* NiRu4Ir5 [P4/mmm]: r²SCAN Curie temperature 44 K, mean field temperature 85 K, Curie Weiss temperature 85 K, magnon bandwidth 134 meV